Simulation summary

- Ga$_2$TeSe$_2$ (I4$_1$md, tetragonal), substitutional Pr impurity at the Ga site: r2SCAN+rVV10 with HSE06 band edges zero-phonon transition energy for hole capture by the q = -2 defect 1.96 eV, E$_{rel}$ (h⁺ capture at q = -2) 0.64 eV, avg. phonon energy (h⁺ capture at q = -2) 13 meV, classical activation energy for non-radiative capture of a hole by the defect with charge -2 0.68 eV, emission peak energy for radiative hole capture in charge state -2 1.32 eV, free-to-bound emission linewidth at room temperature (hole capture in charge state -2) 0.43 eV
- Rb$_6$InP$_3$S$_{14}$ (C2/c, monoclinic), substitutional As impurity at the S site, site 8f at 0.13 0.39 0.24: r2SCAN+rVV10 with HSE06 band edges zero-phonon transition energy for hole capture by the q = -1 defect 1.80 eV, E$_{rel}$ (h⁺ capture at q = -1) 0.49 eV, avg. phonon energy (h⁺ capture at q = -1) 38 meV, lower bound on the electron–phonon coupling strength (Huang–Rhys S) for hole capture at defect charge -1 13.0, classical activation energy for non-radiative capture of a hole by the defect with charge -1 0.88 eV, emission peak energy for radiative hole capture in charge state -1 1.31 eV